| crystal | space group | theory | lowest optical phonon at the zone centre (negative if imaginary) [cm⁻¹] |
|---|---|---|---|
| Ti2Li | P63/mmc | PET-OMat-S (machine-learned potential) | 121.7 |
| WZ aluminum arsenide | - | GFN1-xTB (tight binding) | 38.16 |